First-principles data

At the r²SCAN level, AlBa2O6Ta (space group Fm-3m, No. 225) shows a unit cell volume (40 atoms) of 507.2 Å³.